[PBEsol+DMFT] Ni4Co5Ir in P3m1, under 7.5 GPa pressure: coefficient of the T-linear term in the electronic heat capacity = 114.6 mJ/(mol K²)